| formula | space group | case | method | remark | result |
|---|---|---|---|---|---|
| orthorhombic Ni1 Y3 | Pnma | (010) slab | r²SCAN | on (010), nearest to Ni and Y | energy barrier for H₂O dissociation from the molecularly adsorbed state (r²SCAN) 0.05 eV; r²SCAN co-adsorption energy of adjacent H₂O fragments -3.27 eV; TS energy for H₂O bond scission calculated with the r2SCAN meta-GGA -0.954 eV |
| monoclinic Hf5 Rb1 Te8 | C2/m | (201̄) slab | r²SCAN | on (20−1), O next to Hf, H to Hf and Te | energy barrier for H₂O dissociation from the molecularly adsorbed state (r²SCAN) 1.03 eV; dissociative adsorption barrier of gas-phase H₂O (r2SCAN) 0.31 eV; TS energy for H₂O bond scission calculated with the r2SCAN meta-GGA 0.306 eV |